* SiC (space group R3m): AM05 unit cell volume (hexagonal axes) 253.1 Å³, number of atoms in the cell 24
* NiCuAl₂ (space group P4/mmm): DFT (PBEsol) unit-cell volume (4 atoms) 49.00 Å³, volume per atom 12.25 Å³
* Nb₉VO₂₅ (space group I4̄): r2SCAN+rVV10 cell volume 945.0 Å³, number of atoms in the cell 70
* SnPb₄S₂Te₃ (space group Cm): DFT (PBEsol) unit cell volume 592.7 Å³, number of atoms in the cell 20
* BaSrMg₄P₄ (space group P3̄m1): DFT (PBE) unit cell volume 243.9 Å³, number of formula units Z 1, volume per atom 24.39 Å³
* TiNbNi₂ (space group P4/mmm): r2SCAN meta-GGA volume of the unit cell (Z = 1) 54.96 Å³, volume per atom 13.74 Å³
* Lu (space group P6₃/mmc): r2SCAN meta-GGA unit cell volume 58.20 Å³, number of atoms in the cell 2, volume per atom 29.10 Å³
* Zr₂TiN₃ (space group P2/m): DFT (PBE) unit cell volume 136.6 Å³, number of atoms in the cell 12